According to DFT (r²SCAN), MnHf(BO3)2 [R-3] (start: r²SCAN) has a band gap of the r2SCAN starting point for G0W0 of 3.66 eV.